Calculated properties

DFT (r2SCAN) predicts that MgY3N (Pm-3m) has a lowest Γ-point phonon frequency excluding acoustic modes (imaginary reported as negative) of 117.5 1/cm, an average linear CTE at 300 K of 8.707 ppm/K, a thermodynamic Grüneisen parameter γth at 300 K of 1.181, a heat capacity at constant pressure (300 K) of 118.50 J/(mol K) and an entropy at 298.15 K of 158.30 J/(mol K). DFT (r2SCAN) gives Fe3Rh3Pt2 (Pmmm) a distance to the convex hull of 41 meV atom⁻¹, a cohesive energy per atom of 5.42 eV per atom, a density of states at the Fermi energy of 0.65 per eV per atom, an unrenormalised electronic heat capacity coefficient of 12.32 mJ/(mol K²), a ρ_calc of 13.14 g/cm3 and a formation energy per atom including spin-orbit coupling of -0.207 eV per atom.